Compound, Space group, Case, Functional, Remark, Result
Sr2CuTeO6, I4/m, -, DFT (r2SCAN), -, magnetic moment 0.00 μB per atom
(UO2)2(C2O4)(OH)2·2H2O, P-1, -, r2SCAN+rVV10, -, elastic constant (C11) 54.5 GPa; elastic constant (C12) 16.2 GPa; elastic constant (C13) 36.0 GPa; elastic constant (C22) 47.8 GPa; elastic constant (C23) 24.6 GPa; elastic constant (C33) 83.4 GPa
Ni(VO)2(PO4)2·4H2O, #87, -, r2SCAN+U, -, elastic constant (C16) 2.0 GPa
Nd3Tb3CrBiTe, #174, "double counting: fixed, bands: r2scan, kelvin: 600", r2SCAN+DMFT at 600 K with a fixed double counting, 4f levels left out, "magnetic ions' share of the states at the poorer edge of the gap by DMFT, taken as 0 if there is no gap or a wide band sets it 0.00 %"
SrLaAgIn, #216, -, DFT (r2SCAN), -, colour CIELAB (L*) 83; colour CIELAB (a*) -9; colour CIELAB (b*) 11; colour CIELAB (C*) 14
AlGeO3, #162, -, Boltzmann equation in the hybrid HSE06, -, "ratio of the best direction's lattice thermal conductivity to the worst's at 300 K by the Boltzmann equation in HSE06 1.50; lattice thermal conductivity in HSE06 at 300 K in the worst direction 33.78 W/(m K); mean width of the phonons, as a share of their frequency, at 300 K by the Boltzmann equation in HSE06 0.60 %; mean lattice thermal conductivity at 300 K by the Boltzmann equation in HSE06 44.95 W/(m K)"
La4Ni2Au, #9, -, DFT (r2SCAN), -, nearest neighbours (La–Ni) 2.64 Å; nearest neighbours (Ni–Au) 2.81 Å
PbSnO3/Ba0.5Pb0.5Hf0.75Ti0.25O3 on Ba0.5Pb0.5Hf0.75Ti0.25O3(001), -, -, a dielectric-dependent hybrid + SOC, this method failed a lab check: barrier for electrons, electron barrier from the first layer into the second 0.652 eV